{"formula": "non-crystalline 93.6SiO2·6.4Li2O", "xc": "r²SCAN with HSE06's shift", "remark": "a learned potential made the glass", "computed Tauc-plot optical bandgap [eV]": 7.446, "index of refraction at 633 nm": 1.492}
{"formula": "non-crystalline 88Al2O3·12Y2O3", "xc": "r²SCAN with HSE06's shift", "remark": "a learned potential made the glass", "computed Tauc-plot optical bandgap [eV]": 5.79, "index of refraction at 633 nm": 1.703}